## monoclinic Hf$_{2}$Pt$_{2}$S$_{3}$Se$_{5}$ [Cm]
HSE06+D3 results
unit-cell volume: 534.7 Å³
number of formula units Z: 2
volume per atom: 22.28 Å³

## CaAl4 [I4/mmm]
DFT-r2SCAN results
unit-cell volume: 209.6 Å³
number of atoms in the cell: 10
volume per atom: 20.96 Å³

## orthorhombic Sc$_{2}$Mo$_{3}$Si$_{4}$ [Pnma]
DFT-r2SCAN results
cell volume V (Z = 4): 559.4 Å³

## KBa2TlI6 [R3]
DFT-r2SCAN results
conventional cell volume (hexagonal axes): 1577 Å³
number of atoms in the cell: 30

## LaFeCo2 [R-3m]
DFT-r2SCAN results
conventional cell volume (hexagonal axes): 220.7 Å³
number of formula units Z: 3

## InB4N5 [I-4]
MS-PBEl results
volume of the conventional unit cell (20 atoms): 148.5 Å³

## trigonal KCoZnH$_{6}$ [P312]
DFT-r2SCAN results
unit cell volume: 95.94 Å³
number of atoms in the cell: 9

## monoclinic CuMg$_{9}$O$_{10}$ [C2/m]
r2SCAN+U results
conventional cell volume (40 atoms): 372.4 Å³

## monoclinic CuVO$_{3}$ [Cm]
DFT-PBEsol results
volume of the unit cell (10 atoms): 149.4 Å³

## Na3V3O8 [P-3m1]
r2SCAN+U results
cell volume (14 atoms): 176.7 Å³

## trigonal MgZn$_{3}$O$_{4}$ [P3m1]
DFT (LDA) results
unit cell volume: 91.63 Å³
number of atoms in the cell: 8
volume per atom: 11.45 Å³

## orthorhombic strontium hafnate [Imma]
DFT-PBEsol results
cell volume V (Z = 4): 269.7 Å³